Calculated properties

## Ti2TaIr3 [Pmma]
DFT (r2SCAN) results
unit cell volume: 183.2 Å³
number of atoms in the cell: 12

## La4Ga3FeO12 [P-1]
DFT (r2SCAN) results
unit cell volume (20 atoms): 238.6 Å³
volume per atom: 11.93 Å³

## ordered Al0.5Ga0.5P0.5As0.5 [Pmc21]
DFT-PBEsol results
unit cell volume: 172.0 Å³
number of atoms in the cell: 8

## Fe2PbSi [P4/mmm]
DFT (r2SCAN) results
remark: doubtful
unit cell volume (Z = 1): 63.36 Å³

## ordered PbGe0.25Si1.75 [P3m1]
MACE-MPA-0 (machine-learned potential) results
remark: doubtful: it relaxed to a cell whose proportions differ from the given one's by over 8%
unit cell volume (12 atoms): 320.0 Å³

## Cs2N3I [P4/mbm]
DFT (r2SCAN) results
unit cell volume: 366.6 Å³
number of atoms in the cell: 12

## In6N5P [P3m1]
DFT (r2SCAN) results
unit cell volume (12 atoms): 204.7 Å³
volume per atom: 17.06 Å³

## CaTiF6 [R-3]
DFT-PBEsol results
unit cell volume (hexagonal axes): 417.4 Å³
number of formula units Z: 3

## C15 TiFe2
DFT (r2SCAN) results
unit cell volume: 318.2 Å³
number of formula units Z: 8

## BaDyS2 [Fd-3m]
DFT-PBEsol results
unit cell volume: 1590 Å³
number of atoms in the cell: 64

## W4Rh [I4/mmm]
MACE-MPA-0 (machine-learned potential) results
unit cell volume: 155.6 Å³
number of formula units Z: 2

## HfZr2CN2 [Imm2]
PET-OMAD-S (machine-learned potential) results
unit cell volume: 143.4 Å³
number of formula units Z: 2

## Cs2HfCl3I3 [R3m]
DFT-PBEsol results
unit cell volume (hexagonal axes): 1033 Å³
number of atoms in the cell: 27

## CoP3 skutterudite
DFT (r2SCAN) results
unit cell volume: 454.7 Å³
number of atoms in the cell: 32

## La2Zn5In [Amm2]
DFT-PBEsol results
unit cell volume (16 atoms): 328.0 Å³
volume per atom: 20.50 Å³

## Al3V3As8 [P-6]
MACE-MPA-0 (machine-learned potential) results
unit cell volume (Z = 1): 363.9 Å³